Computed values

- LuPt2Si2 [I4/mmm]: DFT (PBE) unit cell volume 170.5 Å³, number of formula units Z 2
- ordered GaP0.8As0.2 [R3m, No. 160]: MACE-MPA-0 (machine-learned potential) unit cell volume (hexagonal axes, 30 atoms) 642.3 Å³